First-principles data

We ran HSE06 on the P–Se complex (P<sub>S</sub>–Se<sub>S</sub>) in molybdenite (MoS<sub>2</sub>) in P6<sub>3</sub>/mmc (remark: P_S–Se_S(-1) has its parts in two layers; shallow levels aren't counted) and found that its only stable charge is -1 e.

When the Ga–H complex (Ga<sub>Zn</sub>–H<sub>i</sub>) in wurtzite ZnO in P6<sub>3</sub>mc is calculated with HSE06 (remark: shallow levels aren't counted), the only stable charge is 2 e.